First-principles data

CaPt2Ga5 in Immm
functional: r2SCAN
zz component of the Ca electric-field-gradient tensor in its principal axis system: 3.73 ×10²¹ V/m²
quadrupole asymmetry parameter for calcium: 0.31
unsigned quadrupole coupling constant (QCC) of Ca: 3.68 MHz
frequency of the uppermost Ca NQR line: 0.782 MHz

orthorhombic LiFeSe4O10 in Pnc2, No. 30
functional: r²SCAN+U
zz component of the Li electric-field-gradient tensor in its principal axis system: -0.042 ×10²¹ V/m²
quadrupole asymmetry parameter for lithium: 0.86
unsigned quadrupole coupling constant (QCC) of Li: 0.040 MHz
frequency of the uppermost Li NQR line: 0.023 MHz
zz component of the Fe electric-field-gradient tensor in its principal axis system: -3.38 ×10²¹ V/m²
quadrupole asymmetry parameter for iron: 0.33

triclinic NiRe2O8·4H2O in P-1, No. 2
functional: r²SCAN+U+rVV10
zz component of the Ni electric-field-gradient tensor in its principal axis system: 3.91 ×10²¹ V/m²
quadrupole asymmetry parameter for nickel: 0.61
unsigned quadrupole coupling constant (QCC) of Ni: 15.3 MHz
frequency of the uppermost Ni NQR line: 8.11 MHz
zz component of the Re electric-field-gradient tensor in its principal axis system: -3.73 ×10²¹ V/m²
quadrupole asymmetry parameter for rhenium: 0.59

alpha-Ca(BH4)2 in Fddd
functional: r2SCAN
zz component of the Ca electric-field-gradient tensor in its principal axis system: -0.79 ×10²¹ V/m²
quadrupole asymmetry parameter for calcium: 0.52
unsigned quadrupole coupling constant (QCC) of Ca: 0.779 MHz
frequency of the uppermost Ca NQR line: 0.162 MHz
zz component of the B electric-field-gradient tensor in its principal axis system: -0.24 ×10²¹ V/m²
quadrupole asymmetry parameter for boron: 0.82

ScFe6Sn6 in P6/mmm
functional: r2SCAN
zz component of the Sc electric-field-gradient tensor in its principal axis system: -0.51 ×10²¹ V/m²
quadrupole asymmetry parameter for scandium: 0.00
unsigned quadrupole coupling constant (QCC) of Sc: 2.69 MHz
frequency of the uppermost Sc NQR line: 0.577 MHz
zz component of the Fe electric-field-gradient tensor in its principal axis system: 3.45 ×10²¹ V/m²
quadrupole asymmetry parameter for iron: 0.88

tetragonal MgRhSn in P4/nmm, No. 129
functional: r2SCAN
zz component of the Mg electric-field-gradient tensor in its principal axis system: -0.54 ×10²¹ V/m²
quadrupole asymmetry parameter for magnesium: 0.00
unsigned quadrupole coupling constant (QCC) of Mg: 2.60 MHz
frequency of the uppermost Mg NQR line: 0.781 MHz
zz component of the Rh electric-field-gradient tensor in its principal axis system: 0.04 ×10²¹ V/m²
zz component of the Sn electric-field-gradient tensor in its principal axis system: -8.81 ×10²¹ V/m²

monoclinic K3PmBi2Se6 in C2/m, No. 12
functional: r²SCAN+rVV10
zz component of the Bi electric-field-gradient tensor in its principal axis system: -2.32 ×10²¹ V/m²
quadrupole asymmetry parameter for bismuth: 0.01
unsigned quadrupole coupling constant (QCC) of Bi: 23.7 MHz
frequency of the uppermost Bi NQR line: 3.95 MHz

trigonal ScCo3Al2 in P-3m1, No. 164
functional: r2SCAN
zz component of the Sc electric-field-gradient tensor in its principal axis system: 0.41 ×10²¹ V/m²
quadrupole asymmetry parameter for scandium: 0.85
unsigned quadrupole coupling constant (QCC) of Sc: 2.19 MHz
frequency of the uppermost Sc NQR line: 0.434 MHz

Rh2Pd3Pt3 in Immm
functional: r2SCAN
zz component of the Rh electric-field-gradient tensor in its principal axis system: -1.99 ×10²¹ V/m²
quadrupole asymmetry parameter for rhodium: 0.29

monoclinic ordered BaPd3Sn0.5Si0.5 in C2/m, No. 12
functional: r2SCAN
zz component of the Ba electric-field-gradient tensor in its principal axis system: 4.03 ×10²¹ V/m²
quadrupole asymmetry parameter for barium: 0.68
unsigned quadrupole coupling constant (QCC) of Ba: 23.0 MHz
frequency of the uppermost Ba NQR line: 12.3 MHz
zz component of the Sn electric-field-gradient tensor in its principal axis system: -18.2 ×10²¹ V/m²
quadrupole asymmetry parameter for tin: 0.15

tetragonal Pt9CuGa2 in P4/mmm, No. 123
functional: r2SCAN
zz component of the Ga electric-field-gradient tensor in its principal axis system: -0.14 ×10²¹ V/m²
quadrupole asymmetry parameter for gallium: 0.00
unsigned quadrupole coupling constant (QCC) of Ga: 0.567 MHz
frequency of the uppermost Ga NQR line: 0.283 MHz

C12H17NO3S in P-1
functional: r²SCAN+rVV10
zz component of the N electric-field-gradient tensor in its principal axis system: -7.91 ×10²¹ V/m²
quadrupole asymmetry parameter for nitrogen: 0.03
unsigned quadrupole coupling constant (QCC) of N: 3.91 MHz
frequency of the uppermost N NQR line: 2.96 MHz
zz component of the S electric-field-gradient tensor in its principal axis system: -1.09 ×10²¹ V/m²
quadrupole asymmetry parameter for sulfur: 0.45

triclinic C23H27N3O3S in P1, No. 1
functional: r²SCAN+rVV10
zz component of the S electric-field-gradient tensor in its principal axis system: -0.49 ×10²¹ V/m²
quadrupole asymmetry parameter for sulfur: 0.72
unsigned quadrupole coupling constant (QCC) of S: 0.830 MHz
frequency of the uppermost S NQR line: 0.449 MHz

tetragonal Y5Rh4Sn in P4/mmm, No. 123
functional: r2SCAN
zz component of the Sn electric-field-gradient tensor in its principal axis system: -19.6 ×10²¹ V/m²
quadrupole asymmetry parameter for tin: 0.00

orthorhombic Y3RhIr2ZnSn2 in Amm2, No. 38
functional: r2SCAN
zz component of the Rh electric-field-gradient tensor in its principal axis system: 5.73 ×10²¹ V/m²
quadrupole asymmetry parameter for rhodium: 0.27
zz component of the Zn electric-field-gradient tensor in its principal axis system: -1.60 ×10²¹ V/m²
quadrupole asymmetry parameter for zinc: 0.49
unsigned quadrupole coupling constant (QCC) of Zn: 4.72 MHz
frequency of the uppermost Zn NQR line: 1.36 MHz

rhombohedral Rb2PbBe2F8 in R-3m, No. 166
functional: r2SCAN
zz component of the Rb electric-field-gradient tensor in its principal axis system: -3.39 ×10²¹ V/m²
quadrupole asymmetry parameter for rubidium: 0.00
unsigned quadrupole coupling constant (QCC) of Rb: 10.9 MHz
frequency of the uppermost Rb NQR line: 5.47 MHz
zz component of the Pb electric-field-gradient tensor in its principal axis system: -15.9 ×10²¹ V/m²
quadrupole asymmetry parameter for lead: 0.00